Simulation summary

Formula & Symmetry & System & Functional & Remark & Result \\
\hline
YAlO2S & P4mm & - & HSE06 & - & computed Eg (direct) 4.681 eV; median optical excitation energy 9.495 eV \\
OsHBrCl6 & P1, No. 1 & - & r2SCAN+rVV10 shifted to the HSE06 gap & - & zero-frequency electronic refractive index 2.46; high-frequency dielectric constant ε∞ 6.03; refractive index n (λ = 589 nm) 1.85; birefringence Δn at long wavelengths 1.144; birefringence value (Δn) at λ = 589 nm 0.523; direct absorption onset at α = 1 μm⁻¹ 1.33 eV \\
Ag2AuV3S6 & P-62m, No. 189 & - & r2SCAN & - & relative change in magnetic moment per unit volumetric strain, (dM/M)/(dV/V) 9.09; bulk modulus 62.6 GPa \\
GaAsO4 & C2221 & - & HSE06 & - & computed VBM–CBM gap 5.4 eV \\
Mg5In & C2/m, No. 12 & Al_Mg (site 3 of 3), 1 in 45 & HSE06 & - & energy of substitution 0.2 eV \\
Ba2MgSi2O7 & C2/c & at 300 K & r2SCAN & - & κ_lat (a axis) 4.2 W/mK; lattice thermal conductivity κl in the b direction 2.9 W/mK; κph ∥ c 4.3 W/mK \\
TlC3H2Se & P-1, No. 2 & - & r2SCAN & - & high-frequency dielectric constant ε∞ 6.07; ionic contribution to the dielectric constant 9.45; refractive index (RI) 2.46; n_max − n_min 0.145; below-bandgap Fresnel reflectance 0.179; electronic contribution to the polarizability 16.5 Å³ per formula unit \\
Ba3Ag2Te4 & C2/m, No. 12 & hole-type charge carriers & HSE06 + spin-orbit coupling & - & largest ratio of power factor to scattering time at 300 K with a thermopower of at least 100 μV/K in magnitude 5.6 ×10¹⁰ W/(m K² s) \\
C10H13N5O4 & P2_1, No. 4 & - & r2SCAN+rVV10 & - & average C Bader charge 0.78 e; average H Bader charge 0.26 e; average O Bader charge -1.17 e; average N Bader charge -1.31 e \\
Y5Ge2O12 & C2/m, No. 12 & - & r2SCAN, harmonic & - & maximum phonon wavenumber at the r2SCAN level 681 1/cm; lowest cell-doubling phonon frequency (r2SCAN, negative if imaginary) 76 1/cm; band-edge frequency ratio f_upper/f_lower of the first phononic bandgap calculated with r2SCAN (1 if no gap exists) 1.01; CV per unit volume at 298 K (r²SCAN, harmonic) 2.56 MJ/(m³·K) \\
Co2Fe3P6TeO24 & P1, No. 1 & - & r2SCAN+U & - & shear modulus μ 51.7 GPa; Young's modulus 135 GPa; ν 0.31; calculated density 3.70 g cm⁻³; bulk modulus 114 GPa; elastic anisotropy index Aᵁ 0.19 \\
monoclinic HfO2 & - & Mg_Hf & PBE0 & - & (0/2−) thermodynamic transition level above the valence band edge 1.70 eV \\
Hf4Ru3Rh & I4/mmm & - & r2SCAN & - & mean ε2 over 800–2500 nm (interband only, no Drude term) 29 \\
Ti2CrNi & Fm-3m & - & r2SCAN & - & L* value 79; a* (CIELAB colour) -1; CIE b* -1; CIE 1976 a,b chroma 2 \\
Mn2Ni2PdCu & I4/mmm, No. 139 & I4/mmm order with 67% unlike pairs & PBEsol & - & net spin moment 1.4 μ_B/atom \\
CuCl(110)/Ga2AsP(112) [zincblende (110)] heterointerface, coincidence cell 2 & - & - & r2SCAN+rVV10 & not checked against measurements & band offset VBM(CuCl) − VBM(Ga2AsP) 0.38 eV; band offset CBM(CuCl) − CBM(Ga2AsP) -0.11 eV \\
Ag3Pd5 & C2/m, No. 12 & C2/m order with 46% unlike pairs & r2SCAN+D3(BJ) & - & computed VBM–CBM gap 0.0 eV \\
LaRuZn2 & Pnma, No. 62 & - & r2SCAN & - & mean atoms-in-molecules (AIM) basin volume for La 22.6 Å3; mean atoms-in-molecules (AIM) basin volume for Ru 21.7 Å3; mean atoms-in-molecules (AIM) basin volume for Zn 17.0 Å3 \\
spinel CdGa2O4 & Fd-3m & - & r2SCAN & - & κl,avg (300 K) 12.27 W/mK; average κL at 300 K (isotopically pure) 12.40 W/mK \\
tetragonal PtS & - & - & r2SCAN & - & root-mean-square displacement of Pt along one axis at 298 K 0.075 angstrom; root-mean-square displacement of S along one axis at 298 K 0.074 angstrom \\
CsInMo2O8 & P-3m1, No. 164 & - & HSE06+BSE & - & binding energy Eb of the lowest-energy direct exciton 2.506 eV; lowest bright exciton energy 3.974 eV; n_BSE(589 nm) 1.789 \\
SrMg2In & Cmcm & - & r2SCAN & - & density of states at the Fermi energy 0.58 per eV per atom \\
SrTi(AsO4)2 & C2/m & - & r2SCAN & - & mean atoms-in-molecules (AIM) basin volume for Sr 17.9 Å3; mean atoms-in-molecules (AIM) basin volume for Ti 6.8 Å3; mean atoms-in-molecules (AIM) basin volume for As 7.8 Å3; mean atoms-in-molecules (AIM) basin volume for O 15.6 Å3 \\
Ti5Rh4Pd & Pmmm, No. 47 & - & r2SCAN & - & 3d-projected local density of states at the Fermi level per eV per titanium atom 1.28; 4d-projected local density of states at the Fermi level per eV per rhodium atom 0.41; 4d-projected local density of states at the Fermi level per eV per palladium atom 0.37 \\